La2GeCl2 (space group R-3m); vdW-DF3-opt2; volume of the conventional unit cell (hexagonal axes, 15 atoms) 452.5 Å³; volume per atom 30.17 Å³